Calculated properties

1. Au2HgTe2 (#12): r2SCAN+rVV10 electron DOS mass m_de 0.32 m_e, effective density of states in the conduction band at 300 K 4.5e+18 cm^-3, gap to the next-higher conduction band 1.84 eV, effective mass (holes) 0.16 m_e, m*_DOS,h 0.42 m_e, effective density of states in the valence band at 300 K 6.9e+18 cm^-3
2. ordered Mg0.25Cd0.75O (#215): r2SCAN electron DOS mass m_de 0.18 m_e, effective density of states in the conduction band at 300 K 2e+18 cm^-3, gap to the next-higher conduction band 4.80 eV, effective mass (holes) 2.6 m_e, m*_DOS,h 9.3 m_e, effective density of states in the valence band at 300 K 7.1e+20 cm^-3
3. römerite (Fe3(SO4)4·14H2O): r2SCAN+U+rVV10 electron DOS mass m_de 19 m_e, effective density of states in the conduction band at 300 K 2.1e+21 cm^-3, splitting between the lowest CB and the next like-spin CB 0.01 eV, energy distance to the bottom of the conduction band of opposite spin 3.39 eV, m*_DOS,h 15 m_e, effective density of states in the valence band at 300 K 1.4e+21 cm^-3
4. C11H17ClO3Pd (P-1): r2SCAN+rVV10 electron DOS mass m_de 7.2 m_e, effective density of states in the conduction band at 300 K 4.9e+20 cm^-3, gap to the next-higher conduction band 0.04 eV, effective mass (holes) 6.5 m_e, m*_DOS,h 11 m_e, effective density of states in the valence band at 300 K 8.8e+20 cm^-3
5. CdPb4Te5 (#139): r2SCAN+rVV10 electron DOS mass m_de 0.21 m_e, effective density of states in the conduction band at 300 K 2.4e+18 cm^-3, gap to the next-higher conduction band 2.29 eV, effective mass (holes) 0.20 m_e, m*_DOS,h 1.1 m_e, effective density of states in the valence band at 300 K 3e+19 cm^-3
6. Ag2HgAuCl6 (P1): r2SCAN+rVV10 electron DOS mass m_de 10 m_e, effective density of states in the conduction band at 300 K 8e+20 cm^-3, splitting between the lowest CB and the next like-spin CB 0.73 eV, effective mass (holes) 10 m_e, m*_DOS,h 13 m_e, effective density of states in the valence band at 300 K 1.2e+21 cm^-3
7. CoC8O4F4·4H2O (P-1): r2SCAN+U+rVV10 electron DOS mass m_de 7.8 m_e, effective density of states in the conduction band at 300 K 5.5e+20 cm^-3, splitting between the lowest CB and the next like-spin CB 0.56 eV, energy distance to the bottom of the conduction band of opposite spin 0.00 eV, effective mass (holes) 26 m_e, m*_DOS,h 11 m_e
8. NpLiSe2 (#166): r2SCAN electron DOS mass m_de 0.61 m_e, effective density of states in the conduction band at 300 K 1.2e+19 cm^-3, splitting between the lowest CB and the next like-spin CB 0.65 eV, energy distance to the bottom of the conduction band of opposite spin 0.61 eV, effective mass (holes) 0.94 m_e, m*_DOS,h 1.1 m_e